Ca2CuZn (#38) was studied in r²SCAN, where its nearest-neighbour bond length d(Cu–Zn) equals 2.48 angstrom, its nearest-neighbour bond length d(Ca–Cu) equals 3.06 angstrom and its nearest-neighbour bond length d(Ca–Zn) equals 3.07 angstrom.

Ni4Pt15Cu (#123) was studied in r²SCAN, where its nearest-neighbour bond length d(Ni–Pt) equals 2.71 angstrom, its nearest-neighbour bond length d(Pt–Cu) equals 2.72 angstrom and its nearest-neighbour Pt–Pt distance equals 2.72 angstrom.

Within r2SCAN+rVV10, RbK3Au2Sb2 (#6) is found to have a nearest-neighbour bond length d(Au–Sb) of 2.65 angstrom, a nearest-neighbour bond length d(K–Au) of 3.53 angstrom, a nearest-neighbour bond length d(K–Sb) of 3.53 angstrom and a nearest-neighbour bond length d(Rb–K) of 3.56 angstrom.

Within r2SCAN+U, Rb2WClF6 (#1) is found to have a nearest-neighbour bond length d(W–F) of 1.89 angstrom, a nearest-neighbour bond length d(Rb–F) of 2.90 angstrom and a nearest-neighbour bond length d(Rb–Cl) of 3.15 angstrom.